Simulation summary

Crystal, Case, Theory, Remark, Result
silicon occupying the germanium site at the interface of GaAs grown on (001)-oriented germanium, sheet concentration of 0.78×10¹⁴ atoms/cm², r2SCAN, -, dopant segregation energy (interface minus Ge bulk) -0.07 eV; change in the band discontinuities (GaAs minus germanium) -0.02 eV
selenium replacing silicon at the interface of C54 TiSi₂(010) on Si(001), sheet concentration of 1.35×10¹⁴ atoms/cm², r2SCAN, the contact is strongly strained; an idealized interface; this method failed its lab check, "dopant segregation energy (interface minus Si bulk) -2.20 eV; dopant segregation energy, C54 TiSi₂ bulk to interface -0.66 eV; dopant partitioning energy, C54-TiSi₂ relative to Si -1.54 eV"
"interfacial Pt impurity on an titanium lattice site, TiN(111) on 4H-SiC(0001)", sheet concentration of 3.05×10¹⁴ atoms/cm², HSE06, the contact is strongly strained; a lone dopant may differ; an idealized interface; the same calculation in r2SCAN failed its lab check on Si and Ge, interfacial segregation energy relative to bulk TiN 0.17 eV
indium substituted for aluminum or gallium at the interface between Al₀.₂₅Ga₀.₇₅N and the GaN(0001) substrate, sheet concentration of 2.85×10¹⁴ atoms/cm², HSE06, -, interfacial segregation energy relative to bulk GaN -0.06 eV; interfacial segregation energy relative to bulk Al₀.₂₅Ga₀.₇₅N 0.02 eV; partitioning energy (bulk Al₀.₂₅Ga₀.₇₅N minus bulk GaN) -0.08 eV; change in the band offsets of Al₀.₂₅Ga₀.₇₅N relative to GaN -0.11 eV
Al₀.₅Ga₀.₅As on GaAs(001) with H incorporated interstitially at the interface, sheet concentration of 1.56×10¹⁴ atoms/cm², HSE06, -, interfacial segregation energy relative to bulk GaAs -0.07 eV; interfacial segregation energy relative to bulk Al₀.₅Ga₀.₅As 0.07 eV; partitioning energy (bulk Al₀.₅Ga₀.₅As minus bulk GaAs) -0.13 eV